Calculated properties

| compound | space group | functional | band gap of the HSE06 run from which G0W0 starts [eV] |
|---|---|---|---|
| AgCr3O8 | C2/m | DFT (HSE06) | 2.41 |